## α-potassium octahydrotriborate
r²SCAN results
rigidity modulus: 6.2 GPa
Young's modulus (Y): 15.9 GPa
Poisson's ratio σ: 0.28
density ρ: 1.12 g/cm^3
bulk modulus under hydrostatic loading: 11.0 GPa
Ranganathan–Ostoja-Starzewski anisotropy index: 2.0

## largely disordered AuLa gate on a-HfSiO4
r2SCAN with HSE06 band edges results
remark: a learned potential made the glass; doubtful
barrier height Φ_Bp: 5.012 eV

## Ba2PtGaN (P21/m, no. 11)
r2SCAN+rVV10 results
E_form: -0.80 eV atom⁻¹

## BaSr2Sb2 (P-3m1), holes
HSE06 + spin-orbit coupling results
peak τ-scaled power factor σS²/τ at room temperature: 7.9 ×10¹⁰ W/(m K² s)
peak τ-scaled power factor σS²/τ at 600 K: 17 ×10¹⁰ W/(m K² s)
peak τ-scaled power factor σS²/τ at 900 K: 23 ×10¹⁰ W/(m K² s)

## NaC4 (R-3m, no. 166)
r2SCAN+rVV10 results
magnetization M: 0.00 μ_B/atom

## Y2CrO6 (I-42m)
r²SCAN results
energy offset between the first and second valence bands: 0.06 eV

## TlCe(CO3)2 (C2/c)
r2SCAN+U results
size of the spin moment per cerium atom with spin-orbit interaction included: 0.94 Bohr magnetons
net μ_spin (SOC): 0.99 μB per formula unit

## MgCd2SSe2 (P3m1, no. 156)
HSE06 results
calculated band-gap energy: 1.10 eV

## amorphous SiO2-Li2O-Al2O3 (21.3 mol% Li2O and 12 mol% Al2O3, balance SiO2)
r²SCAN results
remark: a learned potential made the glass
total dielectric constant (electronic + ionic): 6.075

## MgZn3Se4 (I-42m, no. 121)
r²SCAN results
strongest infrared line wavenumber: 199 cm⁻¹
highest infrared intensity among the vibrational modes: 617 km/mol
sum of IR intensities: 1617 km/mol
wavenumber of the highest-lying longitudinal polar phonon: 315 cm⁻¹

## Cs4SrPb3F12 (Im-3m, no. 229)
r2SCAN shifted to the HSE06 gap + spin-orbit coupling results
photon energy at which the direct absorption coefficient reaches 10 μm⁻¹: 4.61 eV
direct-transition absorption coefficient α(589 nm): 0.00 per μm
limiting efficiency of a 0.5-micrometre-thick solar cell based on the direct absorption spectrum: 0.5 %

## HfPdAgSn (F-43m, no. 216)
HISS results
atomic volume: 18.3 Å³ per atom